DFT results

formula & space group & functional & result \\
\hline
Na3TaSe2Po2 & Fmm2 & DFT-PBEsol & unit cell volume (Z = 4) 944.6 Å³ \\
indium aluminum oxide (InAl$_3$O$_6$) & #146 & DFT-r2SCAN & unit cell volume (hexagonal axes) 282.3 Å³; number of formula units Z 3 \\